First-principles data

When SrCa7Mn7TiO22 [Cm] is calculated with r²SCAN+U, the unit-cell volume (Z = 2) is 867.2 Å³.
When Er3CoGaS7 [P6_3] is calculated with r2SCAN meta-GGA, the unit-cell volume (Z = 2) is 479.3 Å³ and the volume per atom is 19.97 Å³.
We ran r²SCAN+SOC on MoPt2Cu [Pmmm] and found that its unit-cell volume (4 atoms) is 57.38 Å³ and its volume per atom is 14.35 Å³.
When Fe4HfSi3 [P4/mmm] is calculated with MS2, the unit-cell volume is 90.38 Å³ and the number of atoms in the cell is 8.
We ran DFT (PBE) on BaSrTi2O6 [P4/mmm] and found that its unit-cell volume (10 atoms) is 125.9 Å³ and its volume per atom is 12.59 Å³.
When NaBa2NbO4(O2) [Imm2] is calculated with r2SCAN meta-GGA, the unit-cell volume (Z = 2) is 317.8 Å³.
We ran r2SCAN meta-GGA on ScHfIrRh [F-43m] and found that its unit-cell volume (Z = 4) is 271.5 Å³.
We ran HSE06 hybrid DFT on LaNiIn3 [I-4m2] and found that its unit-cell volume is 238.0 Å³, its number of formula units Z is 2 and its volume per atom is 23.80 Å³.
When CaBeSiO4 [Cm] is calculated with r2SCAN meta-GGA, the unit-cell volume is 163.7 Å³ and the number of atoms in the cell is 14.
We ran r2SCAN meta-GGA on Sc5Sb4Se [Immm] and found that its unit-cell volume (20 atoms) is 491.1 Å³ and its volume per atom is 24.56 Å³.
When Ca2VO4 [P2_1/c] is calculated with r²SCAN+U, the unit-cell volume is 369.6 Å³ and the number of atoms in the cell is 28.
When Pb4SeCl6 [Cm] is calculated with r²SCAN+rVV10, the unit-cell volume (22 atoms) is 587.2 Å³.
We ran vdW-DF-cx on WC-type molybdenum mononitride and found that its unit-cell volume (Z = 1) is 19.93 Å³.
We ran PET-OMAD-S (machine-learned potential) on Zr2SeS [Imma] and found that its unit-cell volume is 295.5 Å³ and its number of formula units Z is 4.
When Co2SiPN4 [I-4] is calculated with r2SCAN meta-GGA, the unit-cell volume (Z = 2) is 156.5 Å³.
We ran rev-vdW-DF2 on AgCO3 [C2/c] and found that its unit-cell volume is 233.4 Å³ and its number of formula units Z is 4.
When GaAl5As6 [P-4m2] is calculated with PET-OMAD-S+D3(BJ) (machine-learned potential), the unit-cell volume is 266.6 Å³ and the number of formula units Z is 1.
We ran r2SCAN meta-GGA on LiCoGe [P4/nmm] and found that its unit-cell volume is 87.66 Å³, its number of formula units Z is 2 and its volume per atom is 14.61 Å³.
When Ag (silver) is calculated with DFT (PBE), the unit-cell volume is 71.44 Å³, the number of atoms in the cell is 4 and the volume per atom is 17.86 Å³.
When Sn7Si [P3m1] is calculated with GFN1-xTB (tight binding), the unit-cell volume is 260.7 Å³ and the number of atoms in the cell is 8.
We ran r²SCAN+rVV10 on TeCl4 (tellurium tetrachloride) [Fdd2] and found that its unit-cell volume (Z = 8) is 1177 Å³ and its volume per atom is 29.42 Å³.
When Ba2Sb [I4/mmm] is calculated with r²SCAN+rVV10, the unit-cell volume (12 atoms) is 511.1 Å³ and the volume per atom is 42.59 Å³.
When Pd2InAl3 [Fmm2] is calculated with DFT (PBEsol), the unit-cell volume (24 atoms) is 406.0 Å³.
When MgF2 (magnesium fluoride) [Pnma] is calculated with r²SCAN+rVV10, the unit-cell volume (Z = 4) is 135.6 Å³.
When CaC2-type lanthanum dicarbide is calculated with DFT (PBE), the unit-cell volume (Z = 2) is 102.4 Å³.
When cubic double perovskite Sr2WCdO6 is calculated with r2SCAN meta-GGA, the unit-cell volume is 556.7 Å³ and the number of atoms in the cell is 40.
When KH3PO4Cl [P3] is calculated with r²SCAN+rVV10, the unit-cell volume is 125.0 Å³ and the number of atoms in the cell is 10.
We ran SOGGA on CdHg3Te4 [I-42m] and found that its unit-cell volume is 544.4 Å³, its number of atoms in the cell is 16 and its volume per atom is 34.02 Å³.
When BiTaO4 (bismuth tantalate) [I4_1/amd] is calculated with MACE-MPA-0 (machine-learned potential), the unit-cell volume (24 atoms) is 386.2 Å³ and the volume per atom is 16.09 Å³.
When BaLa2O4 [Cmcm] is calculated with HSE06 hybrid DFT, the unit-cell volume (28 atoms) is 512.5 Å³.
We ran DFT (PBE) on hexagonal zinc selenide and found that its unit-cell volume is 94.64 Å³ and its number of formula units Z is 2.
When CoGa2 [P4/mmm] is calculated with r2SCAN meta-GGA, the unit-cell volume (3 atoms) is 43.83 Å³ and the volume per atom is 14.61 Å³.